MnIrAl2 [P4/mmm], (101) surface by r2SCAN -> γ_surf 1.98 J/m^2
CrCo3As4(211) surface [Pm, No. 6] by r2SCAN -> γ_surf 1.17 J/m^2
In3SnBi(100) surface [C2/m, No. 12], 11.4-Å-thick slab by r2SCAN (remark: doubtful: it includes the strain energy of another functional's geometry) -> γ_surf 0.22 J/m^2
Gd3Ga5O12 (GGG) [Ia-3d, No. 230], (100)-oriented surface by r2SCAN+rVV10 (remark: may be polar) -> γ_surf 2.13 J/m^2
Ba3ZrF10(010) surface [Cmcm, No. 63] by r2SCAN -> γ_surf 0.55 J/m^2
MgHg4SeTe4(100) surface [Imm2, No. 44], 9.1-Å-thick slab by rSCAN (remark: doubtful: it includes the strain energy of another functional's geometry) -> γ_surf 0.17 J/m^2
Sr3As2 (tristrontium diarsenide) [Immm, No. 71], (100)-oriented surface, 13.7-Å-thick slab by r2SCAN -> γ_surf 0.77 J/m^2
LaYAg2(110) surface [Fm-3m, No. 225], 13.0-Å-thick slab by SOGGA (remark: doubtful: it includes the strain energy of another functional's geometry) -> γ_surf 1.01 J/m^2
LiBa2GaP2H2(113) surface [P-4m2, No. 115] by r2SCAN (remark: may be polar) -> γ_surf 0.71 J/m^2
Zr2CuGa3(010) surface [Cm, No. 8] by r2SCAN -> γ_surf 1.74 J/m^2
Th3Au(010) surface [Cmcm, No. 63] by r2SCAN+rVV10 -> γ_surf 1.25 J/m^2
HfNbMn4(10-12) surface [P63mc, No. 186] by PBEsol -> γ_surf 3.21 J/m^2